DFT results

According to r²SCAN+rVV10, C12H8AgF6N6P in P-1, No. 2 has a ratio of bulk modulus to shear modulus of 2.30, a vl of 3.45 km/s, a sound velocity vT (shear mode) of 1.81 km/s, a Debye sound velocity vD of 2.03 km/s, a θ_Debye of 274 K and a minimum lattice thermal conductivity κ_min of 0.81 W/m·K.